r2SCAN+rVV10 predicts that Cl₆Hg₃Se₂Zr [No. 14] has an energy above hull of 0.0 meV/atom, a cohesive energy of 3.07 eV/atom, a density of 5.47 g/cm³ and a formation energy with spin-orbit coupling of -1.276 eV/atom. In the lab, Cl6Hg3Se2Zr (phase not stated) shows a density of 5.42 g/cm³ (calculated from lattice parameters, X-ray density).